{"compound": "Pd2Mn2Rb3F12", "space_group": "Cmmm", "method": "r2SCAN+U", "unit-cell volume [Å³]": 591.7, "number of formula units Z": 2, "volume per atom [Å³]": 15.57}
{"compound": "Mo3P4O14", "space_group": "P-1", "method": "r2SCAN+U", "unit-cell volume (Z = 1) [Å³]": 264.6}
{"compound": "CuCo4Ti", "space_group": "F-43m", "method": "r2SCAN", "remark": "doubtful", "unit-cell volume [Å³]": 288.0, "number of atoms in the cell": 24}
{"compound": "Na3Cu(AsO4)(CO3)", "space_group": "P21/m", "method": "r2SCAN+U", "unit-cell volume [Å³]": 312.8, "number of atoms in the cell": 26, "volume per atom [Å³]": 12.03}
{"compound": "Ti3Si4", "space_group": "Cmcm", "method": "r2SCAN", "unit-cell volume [Å³]": 409.6, "number of formula units Z": 4}
{"compound": "GeS2-II", "method": "LDA", "unit-cell volume (Z = 4) [Å³]": 264.1}
{"compound": "GaKTe2", "space_group": "I-42d", "method": "PET-MAD-S 1.6 (machine-learned potential)", "unit-cell volume [Å³]": 579.9, "number of formula units Z": 4}
{"compound": "SnPdRhLi", "space_group": "F-43m", "method": "r2SCAN", "unit-cell volume (Z = 4) [Å³]": 239.5}
{"compound": "CdMg2P2", "space_group": "P3m1", "method": "r2SCAN+rVV10", "unit-cell volume (Z = 1) [Å³]": 98.95}
{"compound": "Y2Sc4In2PN", "space_group": "I4/mmm", "method": "PBEsol", "unit-cell volume [Å³]": 427.8, "number of formula units Z": 2}
{"compound": "Nb2Ta2NaK3O12", "space_group": "P-4m2", "method": "PBE", "unit-cell volume [Å³]": 260.2, "number of atoms in the cell": 20}
{"compound": "ZnTa4C2S", "space_group": "P-6m2", "method": "SG4", "unit-cell volume (Z = 1) [Å³]": 109.1, "volume per atom [Å³]": 13.64}
{"compound": "NiW3B4", "space_group": "Cm", "method": "MACE-MPA-0 (machine-learned potential)", "unit-cell volume [Å³]": 158.3, "number of atoms in the cell": 16}
{"compound": "LaSiGeTaO8", "space_group": "I-4m2", "method": "SevenNet-l3i5+D3(BJ) (machine-learned potential)", "unit-cell volume [Å³]": 294.4, "number of atoms in the cell": 24}
{"compound": "ZnSr2As2", "space_group": "Ibam", "method": "r2SCAN+rVV10", "unit-cell volume [Å³]": 531.0, "number of formula units Z": 4, "volume per atom [Å³]": 26.55}
{"compound": "Ni5HfO10B2", "space_group": "Pnma", "method": "r2SCAN+U", "unit-cell volume (72 atoms) [Å³]": 704.2}